Formula, Space group, Functional, Result
CaPt2Al2, P4/nmm, DFT-r2SCAN, number of electrons in occupied 5d states per Pt atom 9.1; occupied Pt 5d band centre relative to E_F -4.02 eV; number of electrons in occupied 3p states per Al atom 2.3; occupied Al 3p band centre relative to E_F -3.61 eV
Cu₂Eu₂CaO₆, "C2/c, #15", DFT-r2SCAN, C44 41.4 GPa; C55 32.7 GPa; C66 69.6 GPa; C15 -5.6 GPa; C25 -4.7 GPa; C35 -3.0 GPa